DFT-HSE06 gives tetragonal ReInAl$_2$ (space group I4/mmm) a c$_{13}$ of 89.28 GPa, a c$_{33}$ of 262.4 GPa, a c$_{44}$ of 74.61 GPa and a ν (Hill average) of 0.313.